First-principles data

crystal	space group	theory	result
HfZr2N3	I4/mmm	PET-OMAD-S (machine-learned potential)	unit cell volume (Z = 2) 139.6 Å³
ordered Si₀.₇₅Ge₀.₂₅	P-4m2, tetragonal	MACE-MPA-0 (machine-learned potential)	cell volume V (4 atoms) 84.27 Å³